Compound & Symmetry & Functional & Result \\
\hline
Sc₅ZrZn₆ intermetallic & Cmmm & r2SCAN meta-GGA & elastic stiffness constant C44 73.8 GPa; elastic stiffness constant C55 75.7 GPa; elastic stiffness constant C66 20.9 GPa \\
HfTi₂Pt₄Sb₄ (hafnium titanium platinum antimonide) & I-42m & r2SCAN meta-GGA & elastic stiffness constant C11 185 GPa; elastic stiffness constant C12 107 GPa; elastic stiffness constant C13 105 GPa; elastic stiffness constant C33 175 GPa; elastic stiffness constant C44 58.4 GPa; elastic stiffness constant C66 68.2 GPa \\
C16H26Cl4N2O8Pt & P-1 & r2SCAN+rVV10 & elastic stiffness constant C24 3.5 GPa; elastic stiffness constant C25 -1.3 GPa; elastic stiffness constant C26 3.4 GPa; elastic stiffness constant C34 4.6 GPa; elastic stiffness constant C35 -6.2 GPa; elastic stiffness constant C36 -1.3 GPa \\
C1 N4 Y5 & R-3m & r2SCAN meta-GGA & elastic stiffness constant C11 306 GPa; elastic stiffness constant C12 87.4 GPa; elastic stiffness constant C13 82.7 GPa; elastic stiffness constant C33 315 GPa; elastic stiffness constant C44 110 GPa; elastic stiffness constant C14 0.9 GPa \\
Bi1 La6 P2 Se3 & C2/m & r2SCAN+rVV10 & elastic stiffness constant C46 -11.0 GPa \\
BaVO₃ (barium vanadium oxide) & Pm-3m & r2SCAN+U & elastic stiffness constant C11 254 GPa; elastic stiffness constant C12 141 GPa; elastic stiffness constant C44 120 GPa \\
L10 PtZn & P4/mmm & r2SCAN meta-GGA & elastic stiffness constant C11 330 GPa; elastic stiffness constant C12 108 GPa; elastic stiffness constant C13 169 GPa; elastic stiffness constant C33 236 GPa; elastic stiffness constant C44 85.4 GPa; elastic stiffness constant C66 62.3 GPa \\
sillimanite (Al₂SiO₅) & Pnma & r2SCAN meta-GGA & elastic stiffness constant C11 228 GPa; elastic stiffness constant C12 126 GPa; elastic stiffness constant C13 108 GPa; elastic stiffness constant C22 416 GPa; elastic stiffness constant C23 94.5 GPa; elastic stiffness constant C33 301 GPa \\
LiNd₂OsO₆ (lithium neodymium osmium oxide) & P2₁/c & r2SCAN meta-GGA & elastic stiffness constant C44 88.1 GPa; elastic stiffness constant C55 69.4 GPa; elastic stiffness constant C66 61.0 GPa; elastic stiffness constant C15 4.9 GPa; elastic stiffness constant C25 -3.9 GPa; elastic stiffness constant C35 -2.2 GPa \\
PdGeTeS2 & C2/m & r2SCAN+rVV10 & elastic stiffness constant C46 1.1 GPa \\
Cu2 Se1 Sn1 Te3 Zn1 & Cm & r2SCAN+rVV10 & elastic stiffness constant C46 0.0 GPa \\
CaAg₆F₁₂ (calcium silver fluoride) & P1 & r2SCAN meta-GGA & elastic stiffness constant C24 10.2 GPa; elastic stiffness constant C25 3.4 GPa; elastic stiffness constant C26 -0.5 GPa; elastic stiffness constant C34 6.5 GPa; elastic stiffness constant C35 2.8 GPa; elastic stiffness constant C36 -1.5 GPa \\
Ba8 P5 Se1 & I-4 & r2SCAN+rVV10 & elastic stiffness constant C11 71.3 GPa; elastic stiffness constant C12 19.3 GPa; elastic stiffness constant C13 19.6 GPa; elastic stiffness constant C33 72.2 GPa; elastic stiffness constant C44 14.4 GPa; elastic stiffness constant C66 15.1 GPa \\
Zr₇Co₂Pt₂ intermetallic & Imm2 & r2SCAN meta-GGA & elastic stiffness constant C44 25.2 GPa; elastic stiffness constant C55 26.8 GPa; elastic stiffness constant C66 44.2 GPa \\
Y8NiZn2 & C2/m & r2SCAN meta-GGA & elastic stiffness constant C44 36.7 GPa; elastic stiffness constant C55 8.3 GPa; elastic stiffness constant C66 38.0 GPa; elastic stiffness constant C15 1.0 GPa; elastic stiffness constant C25 0.9 GPa; elastic stiffness constant C35 -7.5 GPa \\
Sr2RhCuAl4 & Amm2 & r2SCAN meta-GGA & elastic stiffness constant C11 119 GPa; elastic stiffness constant C12 43.6 GPa; elastic stiffness constant C13 29.1 GPa; elastic stiffness constant C22 139 GPa; elastic stiffness constant C23 24.0 GPa; elastic stiffness constant C33 79.5 GPa \\